Calculated properties

| Crystal | Symmetry | Case | Theory | Remark | Highest optical phonon frequency at Γ [cm⁻¹] |
|---|---|---|---|---|---|
| AgBC4N4 | P-43m | -1% uniaxial strain along [001] | GGA-PBEsol | without LO-TO splitting | 2270 |